DFT results

Hf3C2Cl2 in R-3m by r²SCAN => median-to-maximum ratio of the plasma frequencies along the three principal axes 1, solar absorptivity of a planar surface 54 %, daylight transmittance at a film thickness of 200 nm 0.00 %, plasmonic quality factor −ε1/ε2 at 555 nm 0.00, reflectivity at 555 nm 32 %, polarised reflectance contrast ΔR at 555 nm 21 points
B3 C4 Lu4 in C2/m, no. 12 by r²SCAN => median-to-maximum ratio of the plasma frequencies along the three principal axes 0.90, solar absorptivity of a planar surface 59 %, daylight transmittance at a film thickness of 200 nm 0.00 %, plasmonic quality factor −ε1/ε2 at 555 nm 0.00, reflectivity at 555 nm 32 %, polarised reflectance contrast ΔR at 555 nm 13 points